DFT results

compound; space group; functional; d_min(Cl–first shell) [Å]; d_max from Cl to its first coordination shell [Å]
SbCl5; P21/c; r2SCAN+D3(BJ); 2.317; 2.610